First-principles data

Q: What does r2SCAN+rVV10 give for La₆GaTe₅ [C2/m, #12]?
A: The occupation n_5d per La atom is 2.1, the occupied La 5d band center relative to the Fermi level is -2.71 eV, the occupation n_4f per La atom is 0.2, the occupied La 4f band center relative to the Fermi level is -2.06 eV, the occupation n_4s per Ga atom is 1.2 and the occupied Ga 4s band center relative to the Fermi level is -5.63 eV.

Q: What does DFT (r2SCAN) give for CuAg₄Au₄ [I4/mmm, #139]?
A: The unscreened Drude plasma energy is 7.68 eV, the lowest of the three principal unscreened plasma energies is 7.35 eV, the plasmonic figure of merit −ε′/ε″ at 633 nm is 5.2, the α_s (opaque sample) is 17 %, the VLT (10 nm film) is 57 % and the width of the hyperbolic region is 0.00 eV.